First-principles data

Task: estimate the r2SCAN result for InAu3Pd4(1 1 4) surface in I4/mmm (remark: on (114), next to Au, In and Pd).
Answer: dissociative chemisorption energy of O2 with fragments on neighbouring sites at the r²SCAN level -0.56 eV